cubic Ca6YTe8 in #225; r2SCAN+rVV10 (remark: metallic, and in good metals electrons carry most of the heat); Pugh's ratio B/G 2.11; longitudinal sound velocity 3.62 km/s; speed of sound (transverse waves) 1.95 km/s; average speed of sound 2.18 km/s; Debye temperature (Θ_D) 201 K; minimum phonon thermal conductivity 0.40 W m⁻¹ K⁻¹
monoclinic Zn2VIO7 in #7; r²SCAN; Pugh's ratio B/G 2.42; longitudinal sound velocity 4.99 km/s; speed of sound (transverse waves) 2.57 km/s; average speed of sound 2.88 km/s; Debye temperature (Θ_D) 365 K; minimum phonon thermal conductivity 1.0 W m⁻¹ K⁻¹
monoclinic Fe2Ni6Rh in #12; r²SCAN (remark: metallic, and in good metals electrons carry most of the heat); Pugh's ratio B/G 2.24; longitudinal sound velocity 6.08 km/s; speed of sound (transverse waves) 3.22 km/s; average speed of sound 3.60 km/s; Debye temperature (Θ_D) 477 K; minimum phonon thermal conductivity 1.4 W m⁻¹ K⁻¹
triclinic Cs3MnO3 in #2; r2SCAN+U; Pugh's ratio B/G 2.42; longitudinal sound velocity 3.04 km/s; speed of sound (transverse waves) 1.57 km/s; average speed of sound 1.76 km/s; Debye temperature (Θ_D) 182 K; minimum phonon thermal conductivity 0.42 W m⁻¹ K⁻¹
3R-MoSeS; r2SCAN+rVV10; Pugh's ratio B/G 1.44; longitudinal sound velocity 4.19 km/s; speed of sound (transverse waves) 2.52 km/s; average speed of sound 2.79 km/s; Debye temperature (Θ_D) 310 K; minimum phonon thermal conductivity 0.72 W m⁻¹ K⁻¹
monoclinic Nb3Mo7 in #12; r²SCAN (remark: metallic, and in good metals electrons carry most of the heat); Pugh's ratio B/G 2.37; longitudinal sound velocity 6.26 km/s; speed of sound (transverse waves) 3.25 km/s; average speed of sound 3.64 km/s; Debye temperature (Θ_D) 428 K; minimum phonon thermal conductivity 1.1 W m⁻¹ K⁻¹; vs experiment: Nb0.3Mo0.7 (alloy, bcc, Im-3m): Debye temperature = 442 K (calorimetric)
orthorhombic Y2MnGe3 in #25; r²SCAN (remark: metallic, and in good metals electrons carry most of the heat); Pugh's ratio B/G 1.86; longitudinal sound velocity 4.78 km/s; speed of sound (transverse waves) 2.68 km/s; average speed of sound 2.98 km/s; Debye temperature (Θ_D) 322 K; minimum phonon thermal conductivity 0.74 W m⁻¹ K⁻¹
tetragonal Mn7ZnN2 in #123; r²SCAN (remark: metallic, and in good metals electrons carry most of the heat); Pugh's ratio B/G 1.43; longitudinal sound velocity 6.31 km/s; speed of sound (transverse waves) 3.80 km/s; average speed of sound 4.20 km/s; Debye temperature (Θ_D) 544 K; minimum phonon thermal conductivity 1.5 W m⁻¹ K⁻¹
monoclinic NiCoTe4 in #10; r2SCAN+rVV10 (remark: metallic, and in good metals electrons carry most of the heat); Pugh's ratio B/G 2.22; longitudinal sound velocity 3.26 km/s; speed of sound (transverse waves) 1.73 km/s; average speed of sound 1.93 km/s; Debye temperature (Θ_D) 203 K; minimum phonon thermal conductivity 0.47 W m⁻¹ K⁻¹
rhombohedral Sc2HfVO6 in #146; r2SCAN+U; Pugh's ratio B/G 2.27; longitudinal sound velocity 7.02 km/s; speed of sound (transverse waves) 3.69 km/s; average speed of sound 4.13 km/s; Debye temperature (Θ_D) 541 K; minimum phonon thermal conductivity 1.5 W m⁻¹ K⁻¹
orthorhombic Y3Pd4Ge4 in #71; r²SCAN (remark: metallic, and in good metals electrons carry most of the heat); Pugh's ratio B/G 1.87; longitudinal sound velocity 5.11 km/s; speed of sound (transverse waves) 2.86 km/s; average speed of sound 3.18 km/s; Debye temperature (Θ_D) 357 K; minimum phonon thermal conductivity 0.86 W m⁻¹ K⁻¹
Zr2Nb in C2/m; r²SCAN (remark: metallic, and in good metals electrons carry most of the heat); Pugh's ratio B/G 3.15; longitudinal sound velocity 4.60 km/s; speed of sound (transverse waves) 2.17 km/s; average speed of sound 2.44 km/s; Debye temperature (Θ_D) 262 K; minimum phonon thermal conductivity 0.65 W m⁻¹ K⁻¹
tetragonal VRuRh6 in #123; r²SCAN (remark: metallic, and in good metals electrons carry most of the heat); Pugh's ratio B/G 1.70; longitudinal sound velocity 6.47 km/s; speed of sound (transverse waves) 3.72 km/s; average speed of sound 4.13 km/s; Debye temperature (Θ_D) 514 K; minimum phonon thermal conductivity 1.4 W m⁻¹ K⁻¹
tetragonal Sc2Pd9Zn in #123; r²SCAN (remark: metallic, and in good metals electrons carry most of the heat); Pugh's ratio B/G 3.05; longitudinal sound velocity 4.81 km/s; speed of sound (transverse waves) 2.30 km/s; average speed of sound 2.58 km/s; Debye temperature (Θ_D) 310 K; minimum phonon thermal conductivity 0.85 W m⁻¹ K⁻¹
orthorhombic CdSbS2Cl in #62; r²SCAN; Pugh's ratio B/G 2.03; longitudinal sound velocity 3.59 km/s; speed of sound (transverse waves) 1.96 km/s; average speed of sound 2.19 km/s; Debye temperature (Θ_D) 226 K; minimum phonon thermal conductivity 0.50 W m⁻¹ K⁻¹
cubic Rh6Zn2B in #225; r²SCAN (remark: metallic, and in good metals electrons carry most of the heat); Pugh's ratio B/G 2.97; longitudinal sound velocity 5.53 km/s; speed of sound (transverse waves) 2.67 km/s; average speed of sound 3.00 km/s; Debye temperature (Θ_D) 377 K; minimum phonon thermal conductivity 1.1 W m⁻¹ K⁻¹
Chevrel-phase YMo6Se8; r²SCAN (remark: metallic, and in good metals electrons carry most of the heat); Pugh's ratio B/G 2.06; longitudinal sound velocity 4.34 km/s; speed of sound (transverse waves) 2.35 km/s; average speed of sound 2.63 km/s; Debye temperature (Θ_D) 285 K; minimum phonon thermal conductivity 0.67 W m⁻¹ K⁻¹
monoclinic Ca8Ga2Sn in #12; r²SCAN (remark: metallic, and in good metals electrons carry most of the heat); Pugh's ratio B/G 1.63; longitudinal sound velocity 4.23 km/s; speed of sound (transverse waves) 2.46 km/s; average speed of sound 2.73 km/s; Debye temperature (Θ_D) 257 K; minimum phonon thermal conductivity 0.51 W m⁻¹ K⁻¹
Pt3Ge2 in Pnma; r²SCAN (remark: metallic, and in good metals electrons carry most of the heat); Pugh's ratio B/G 3.31; longitudinal sound velocity 4.16 km/s; speed of sound (transverse waves) 1.93 km/s; average speed of sound 2.17 km/s; Debye temperature (Θ_D) 256 K; minimum phonon thermal conductivity 0.70 W m⁻¹ K⁻¹
tetragonal Ba2CoN2 in #139; r²SCAN (remark: metallic, and in good metals electrons carry most of the heat); Pugh's ratio B/G 2.29; longitudinal sound velocity 4.26 km/s; speed of sound (transverse waves) 2.24 km/s; average speed of sound 2.50 km/s; Debye temperature (Θ_D) 266 K; minimum phonon thermal conductivity 0.62 W m⁻¹ K⁻¹
monoclinic Cu2HgGeTeSe3 in #8; r2SCAN+rVV10; Pugh's ratio B/G 2.73; longitudinal sound velocity 3.78 km/s; speed of sound (transverse waves) 1.88 km/s; average speed of sound 2.10 km/s; Debye temperature (Θ_D) 217 K; minimum phonon thermal conductivity 0.50 W m⁻¹ K⁻¹
Ni2CrSnO6 in R3; r2SCAN+U (remark: metallic, and in good metals electrons carry most of the heat); Pugh's ratio B/G 2.26; longitudinal sound velocity 7.25 km/s; speed of sound (transverse waves) 3.83 km/s; average speed of sound 4.28 km/s; Debye temperature (Θ_D) 586 K; minimum phonon thermal conductivity 1.8 W m⁻¹ K⁻¹
trigonal Sr2Bi2Se5 in #164; r2SCAN+rVV10; Pugh's ratio B/G 1.64; longitudinal sound velocity 3.35 km/s; speed of sound (transverse waves) 1.94 km/s; average speed of sound 2.15 km/s; Debye temperature (Θ_D) 207 K; minimum phonon thermal conductivity 0.42 W m⁻¹ K⁻¹
orthorhombic HfCoAs in #62; r²SCAN (remark: metallic, and in good metals electrons carry most of the heat); Pugh's ratio B/G 1.92; longitudinal sound velocity 5.27 km/s; speed of sound (transverse waves) 2.92 km/s; average speed of sound 3.25 km/s; Debye temperature (Θ_D) 396 K; minimum phonon thermal conductivity 1.0 W m⁻¹ K⁻¹